According to r2SCAN, RhBaSi (Pnma) has a plasmonic quality −ε1/ε2 at 633 nm of 0.00, a reflectance at 633 nm of 42 %, a transmittance of daylight through a film 10 nm thick of 43 %, a contrast of the reflectance between polarisations at 633 nm of 23 points, a mean ε2 of the transitions between bands from 800 to 2500 nm of 20.4 and a mean absorption of a small sphere in water from 700 to 1350 nm of 6.8 μm² per μm³.
At the r²SCAN+rVV10 level, CsZnSbTe3 (Cmcm) shows a plasmonic quality −ε1/ε2 at 633 nm of 0.00, a reflectance at 633 nm of 42 %, a transmittance of daylight through a film 10 nm thick of 35 % and a contrast of the reflectance between polarisations at 633 nm of 14 points.
At the r²SCAN+rVV10 level, TaIrTe4 (P2_1/m) shows a plasmonic quality −ε1/ε2 at 633 nm of 0.00, a reflectance at 633 nm of 39 %, a transmittance of daylight through a film 10 nm thick of 31 % and a contrast of the reflectance between polarisations at 633 nm of 8 points.
At the r²SCAN+rVV10 level, Ba3GeBr2 (Immm) shows a plasmonic quality −ε1/ε2 at 633 nm of 0.00 and a reflectance at 633 nm of 24 %.
At the r2SCAN level, Co3ScB2 (P6/mmm) shows a plasmonic quality −ε1/ε2 at 633 nm of 0.11, a reflectance at 633 nm of 56 %, a transmittance of daylight through a film 10 nm thick of 27 %, a ratio of the second-greatest to the greatest of the three principal plasma energies of 0.49 and a redness a* less yellowness b* of -4.
According to r2SCAN, Cr2CaB6 (Immm) has a plasmonic quality −ε1/ε2 at 633 nm of 0.03, a reflectance at 633 nm of 50 % and a ratio of the second-greatest to the greatest of the three principal plasma energies of 0.86.